CuPd₃Te₆ in R3 by r²SCAN -> calculated band gap with spin-orbit coupling 0.00 eV
Mg₁₆Te₈SeS₇ in I-4 by HSEsol -> calculated band gap with spin-orbit coupling 3.16 eV, density 3.25 g/cm³, energy above competing phases 54 meV/atom
Pb₁₆PdZr₃Ti₁₂O₄₈ in P4mm by r²SCANh -> calculated band gap with spin-orbit coupling 1.98 eV, density 7.96 g/cm³, energy above competing phases 30 meV/atom
AgIn₀.₁Ga₀.₉Te₂ in I-42d, randomly substituted solid solution by HSE06 -> calculated band gap with spin-orbit coupling 1.03 eV, calculated gap bowing 0.11 eV
MgFeSn₄ in I4/mcm by r²SCAN -> calculated band gap with spin-orbit coupling 0.00 eV
Ti₄SnC₂S in P-6m2 by r²SCAN -> calculated band gap with spin-orbit coupling 0.00 eV
TlHo₂(AsO₄)₃ in Fddd by HSE06 (remark: 4f levels left out) -> calculated band gap with spin-orbit coupling 4.17 eV
Sc₂Pt₂Al₃Si in Cm by r²SCAN -> calculated band gap with spin-orbit coupling 0.00 eV
TmPtSi in Pnma by r²SCAN (remark: 4f levels left out) -> calculated band gap with spin-orbit coupling 0.00 eV
Ce3NpZr2N6 in C2/m by r²SCAN -> calculated band gap with spin-orbit coupling 0.00 eV
LaAg₃Au in I4mm by r²SCAN -> calculated band gap with spin-orbit coupling 0.00 eV
La₁₆Bi₁₅ScO₄₈ in R3 by B3LYP -> calculated band gap with spin-orbit coupling 4.35 eV, density 7.01 g/cm³